DFT results

Calculations on FeNaF6 in R-3, #148 with PBEsol yield a conventional cell volume (hexagonal axes) of 293.1 Å³, a number of atoms in the cell of 24 and a volume per atom of 12.21 Å³.

With r²SCAN+U, we obtain for TiVO4 in P2/c a unit cell volume of 120.4 Å³ and a number of formula units Z of 2.